Computed values

[DFT (r2SCAN)] Hf2ON2 (P1): E above hull = 6 meV atom⁻¹, cohesive energy (E_coh) = 7.49 eV/atom, volumetric mass density = 10.5 g/cm^3, formation energy per atom including spin-orbit coupling = -2.460 eV/atom
[r2SCAN+U+rVV10] potassium tetrachloromanganate(II) (P2_1/c): average volume of potassium atoms by Bader partitioning = 21.4 Å^3, average volume of manganese atoms by Bader partitioning = 14.0 Å^3, average volume of chlorine atoms by Bader partitioning = 35.4 Å^3
[DFT (PBEsol)] CuPdHf4 (Cmmm): volume = 18.6 A^3/atom
[DFT (r2SCAN)] Zn2Ag2Ba3 (Immm): unscreened free-electron (Drude) plasma energy = 3.34 eV, minimum unscreened plasma energy over polarizations = 2.86 eV, ħω of the lowest plasmon = 7.39 eV, plasmonic FOM (−Re ε/Im ε) at 633 nm = 0.96, solar-weighted absorptance of an optically thick sample = 35 %, fraction of daylight transmitted by a 10-nm-thick film = 44 %
[r2SCAN+U] V2CaO5 (Pmmn): root-mean-square displacement of Ca along one axis at 0 K = 0.048 Å, root-mean-square displacement of V along one axis at 0 K = 0.037 Å, root-mean-square displacement of O along one axis at 0 K = 0.058 Å
[r2SCAN+rVV10] BiIn2Sr (P4/mmm): main component V_zz of the EFG tensor at Sr = 1.94 ×10²¹ V/m², asymmetry parameter of the electric field gradient at Sr = 0.00, Sr quadrupolar coupling constant C_Q (absolute value) = 14.3 MHz, highest NQR transition frequency for Sr = 2.38 MHz, main component V_zz of the EFG tensor at In = -7.05 ×10²¹ V/m², asymmetry parameter of the electric field gradient at In = 0.59
[hybrid DFT (HSE06)] BaP4Te2 (Pnma), V_Te, site 4c at 0.44 0.25 0.44: (1+/0) CTL above the VBM = 0.16 eV, (1+/0) CTL below the CBM = 1.55 eV, (0/2-) CTL above the VBM = 1.42 eV, (0/2-) CTL below the CBM = 0.28 eV
[DFT (r2SCAN)] RuSc6Te2 (P-62m): Sc 3d PDOS at E_F (states/eV/Sc atom) = 1.14, Ru 4d PDOS at E_F (states/eV/Ru atom) = 0.63, Te 5s PDOS at E_F (states/eV/Te atom) = 0.008, Te 5p PDOS at E_F (states/eV/Te atom) = 0.064